When Rh₄Zn₂GaGe (P4/mmm, #123) is calculated with r²SCAN, the ε″ (interband, 3 eV) is 13 and the ε″ (interband, 5 eV) is 4.5. We ran r²SCAN on HfRh2Cu (Fm-3m) and found that its ε″ (interband, 0.5 eV) is 27, its ε″ (interband, 0.75 eV) is 56, its ε″ (interband, 1 eV) is 37, its ε″ (interband, 1.25 eV) is 31, its ε″ (interband, 1.5 eV) is 36 and its ε″ (interband, 2 eV) is 16. When Ba₂LaAg₃O₆ (P4/mmm, #123) is calculated with r²SCAN, the ε″ (interband, 0.5 eV) is 0.72, the ε″ (interband, 0.75 eV) is 0.13, the ε″ (interband, 1 eV) is 0.26, the ε″ (interband, 1.25 eV) is 0.48, the ε″ (interband, 1.5 eV) is 1.9 and the ε″ (interband, 2 eV) is 1.0. We ran r²SCAN on Y₅Ru₄Zn (P4/mmm, #123) and found that its ε″ (interband, 3 eV) is 10 and its ε″ (interband, 5 eV) is 9.4. We ran r²SCAN on Sc₃Au₂Al₃ (P-62m, #189) and found that its ε″ (interband, 0.5 eV) is 61, its ε″ (interband, 0.75 eV) is 59, its ε″ (interband, 1 eV) is 53, its ε″ (interband, 1.25 eV) is 34, its ε″ (interband, 1.5 eV) is 26 and its ε″ (interband, 2 eV) is 19. We ran r²SCAN on MnFeRuGe (F-43m, #216) and found that its ε″ (interband, 3 eV) is 21 and its ε″ (interband, 5 eV) is 9.0. When Ca₂RuSn₂ (C2/m, #12) is calculated with r²SCAN, the ε″ (interband, 0.5 eV) is 34, the ε″ (interband, 0.75 eV) is 24, the ε″ (interband, 1 eV) is 19, the ε″ (interband, 1.25 eV) is 18, the ε″ (interband, 1.5 eV) is 18 and the ε″ (interband, 2 eV) is 14. When Sc2Co2In (Cmmm) is calculated with r²SCAN, the ε″ (interband, 0.5 eV) is 50, the ε″ (interband, 0.75 eV) is 31, the ε″ (interband, 1 eV) is 23, the ε″ (interband, 1.25 eV) is 21, the ε″ (interband, 1.5 eV) is 20 and the ε″ (interband, 2 eV) is 17.